First-principles data

## Mg2O4V in I41/amd, tetragonal
harmonic phonons in HSE06 (with PBEsol+U's Born charges) results
HSE06 vibrational entropy S_vib at 298 K: 104.3 J/(mol K)
heat capacity at 298 K in the harmonic approximation (HSE06): 127.4 J/(mol K)
high-to-low edge ratio of the lowest-lying vibrational band gap with the HSE06 hybrid functional (1 for a gapless spectrum): 1.03
highest Γ-point phonon frequency without LO-TO splitting (HSE06): 797 1/cm
minimum phonon frequency ω_min from the HSE06 hybrid functional (negative if imaginary, otherwise 0): 0 1/cm
minimum Γ-point optical mode frequency with the HSE06 hybrid functional (imaginary modes negative): 198 1/cm

## HgMg2Te3 in Cc, monoclinic
r2SCAN+rVV10 results
CV at 50 K: 68.4 J/(mol K)
CV at 100 K: 106.8 J/(mol K)
CV at 200 K: 135.0 J/(mol K)
CV at 298 K: 142.8 J/(mol K)
CV at 600 K: 147.6 J/(mol K)
CV at 1000 K: 148.8 J/(mol K)